DFT results

Task: estimate the DFT (r2SCAN) result for SrNb2O3(PO4)2 (R-3c).
Answer: magnetic moment per atom 0.00 μB per atom

Task: estimate the DFT (r2SCAN) result for NaTiH<sub>4</sub> (P4/mmm, No. 123).
Answer: magnetic moment per atom 0.00 μB per atom

Q: What does DFT (r2SCAN) give for GaSn<sub>2</sub>TaO<sub>8</sub> (P2, No. 3)?
A: The magnetic moment per atom is 0.00 μB per atom.

Q: What does DFT-PBE give for TbRu2P2 (I4/mmm) (remark: 4f moments left out)?
A: The magnetic moment per atom is 0.00 μB per atom.

Q: What does DFT (r2SCAN) give for Ta<sub>2</sub>NiP (Pmn2<sub>1</sub>, No. 31)?
A: The magnetic moment per atom is 0.00 μB per atom.

Q: What does hybrid DFT (HSE06) give for KGaSbH (P3m1, No. 156)?
A: The magnetic moment per atom is 0.00 μB per atom.

Task: estimate the optB88-vdW result for AcN (Fm-3m).
Answer: magnetic moment per atom 0.00 μB per atom

Task: estimate the vdW-DF-cx result for rhombohedral GeSe (R3m).
Answer: magnetic moment per atom 0.00 μB per atom